First-principles data

LaSc₂Fe₉ in R-3m, no. 166
functional: r2SCAN + spin-orbit coupling
orbital moments (spins along c, La): -0.014 μB
orbital moments (spins along c, Sc): -0.004 μB
orbital moments (spins along a, Sc): -0.003 μB